Calculations on a (001)-oriented surface of Cu4MnSe4 in I-42m (11.1 Å thick) with DFT-HSE06 yield a largest on-site spin moment of 4.100 μB.
Calculations on ScYInGa in P4mm (in the unit cell of LaYInGa) with WC+SOC yield a density of states within about 0.2 eV of the Fermi energy of 0.730 states/eV per atom and a ⟨v_F⟩ of 3.792 10⁵ m/s.